Computed values

1. intermetallic NbAu2 (P6/mmm, hexagonal): rMS-RPBEl conventional cell volume 50.85 Å³, number of formula units Z 1
2. InSr2SbO6 (P21/c, monoclinic): r2SCAN unit cell volume 267.6 Å³, number of formula units Z 2
3. intermetallic CaFe6Al6 (Immm, orthorhombic): r2SCAN unit cell volume (Z = 2) 369.5 Å³, volume per atom 14.21 Å³
4. GaAl2PN2 (P3m1): PET-OMAD-S (machine-learned potential) volume of the conventional unit cell 81.59 Å³, number of formula units Z 1, volume per atom 13.60 Å³
5. intermetallic YNi3Ag2 (P6/mmm, hexagonal): r2SCAN+rVV10 volume of the unit cell (6 atoms) 93.70 Å³, volume per atom 15.62 Å³
6. CaHg2O3 (calcium mercury oxide) (P-1, triclinic): r2SCAN volume of the conventional unit cell (12 atoms) 203.6 Å³
7. ordered SnS0.25Se0.75 (C2/m, monoclinic): PET-MAD-S 1.6 (machine-learned potential) unit-cell volume (16 atoms) 427.7 Å³
8. SnPbTi2O6 (tin lead titanium oxide) (P4mm, tetragonal): r2SCAN unit-cell volume 133.3 Å³, number of formula units Z 1, volume per atom 13.33 Å³
9. Cd4Sb6ICl (C2, monoclinic): PET-OMat-S (machine-learned potential) unit cell volume 830.5 Å³, number of formula units Z 2
10. Ce5Sm2O13 (cerium samarium oxide) (R3m, rhombohedral): r2SCAN unit cell volume (hexagonal axes) 853.2 Å³, number of formula units Z 3
11. 1T-PtS2 (P-3m1): HSE06+D3 unit cell volume 55.39 Å³, number of formula units Z 1
12. ordered Mg0.5Zn0.5O (C2/m, monoclinic): MACE-MPA-0 (machine-learned potential) volume of the conventional unit cell (16 atoms) 158.6 Å³
13. Ba6Pt2P (barium platinum phosphide) (C2/m, monoclinic): r2SCAN+rVV10 unit cell volume 833.9 Å³, number of atoms in the cell 18
14. intermetallic Ga3Al5 (Cmmm, orthorhombic): SCAN volume of the unit cell 265.9 Å³, number of formula units Z 2
15. galena (PbS) (Fm-3m): PET-OMAD-S (machine-learned potential) unit cell volume 205.9 Å³, number of atoms in the cell 8
16. Rb2MgNiBr6 (rubidium magnesium nickel bromide) (P-3m1, trigonal): r2SCAN+rVV10 cell volume (Z = 2) 573.8 Å³
17. ZrMoSe4 (zirconium molybdenum selenide) (P-6m2, hexagonal): rVV10 cell volume (6 atoms) 142.1 Å³, volume per atom 23.69 Å³
18. Pb3STe2 (I4/mmm): PBEsol cell volume V 371.7 Å³, number of formula units Z 2, volume per atom 30.97 Å³
19. Bi2GaO5 (bismuth gallium oxide) (C2/c, monoclinic): r2SCAN+rVV10 unit cell volume (Z = 4) 465.0 Å³
20. Pb2HfSnO6 (Amm2): PBEsol cell volume V (20 atoms) 277.2 Å³
21. Hf5NbN6 (hafnium niobium nitride) (P-3m1, trigonal): r2SCAN cell volume V (12 atoms) 136.4 Å³
22. GeNH3F2 (Cm, monoclinic): HSE06+D3 cell volume 163.4 Å³, number of atoms in the cell 14
23. ordered PbTe0.5S0.5 (R-3m, rhombohedral): r2SCAN cell volume V (hexagonal axes) 366.3 Å³, number of atoms in the cell 12
24. ZrPt (Cmcm): rVV10 unit-cell volume (Z = 4) 158.9 Å³, volume per atom 19.86 Å³